| formula | space group | theory | result |
|---|---|---|---|
| UK₂B₂O₇ | C2/c | DFT-r2SCAN | mean Bader charge (K) 0.88 e; mean Bader charge (U) 3.07 e; mean Bader charge (B) 2.42 e; mean Bader charge (O) -1.38 e |
| silver tetrafluoroborate (AgBF₄) | Pnma | DFT-r2SCAN | mean Bader charge (Ag) 0.87 e; mean Bader charge (B) 2.52 e; mean Bader charge (F) -0.85 e |
| NaHfO(AsO4) | C2/c | DFT-r2SCAN | mean Bader charge (Na) 0.90 e; mean Bader charge (Hf) 2.76 e; mean Bader charge (As) 2.87 e; mean Bader charge (O) -1.31 e |
| C₁₂H₂₂Se₂Si₂ | P-1 | r2SCAN+rVV10 | mean Bader charge (Si) 2.81 e; mean Bader charge (C) -0.45 e; mean Bader charge (H) 0.04 e; mean Bader charge (Se) -0.51 e |
| Zn₆Ca | Pnma | DFT-r2SCAN | mean Bader charge (Ca) 1.34 e; mean Bader charge (Zn) -0.22 e |
| ordered In₀.₅Ga₀.₅F₂ | C2/c | DFT-r2SCAN | mean Bader charge (In) 0.94 e; mean Bader charge (Ga) 2.18 e; mean Bader charge (F) -0.78 e |
| PuFr₂O₄ | I4/mmm | r2SCAN+U | mean Bader charge (Fr) 0.87 e; mean Bader charge (Pu) 2.67 e; mean Bader charge (O) -1.10 e |
| Zn₃Mo | Pm-3m | DFT-r2SCAN | mean Bader charge (Mo) 0.26 e; mean Bader charge (Zn) -0.09 e |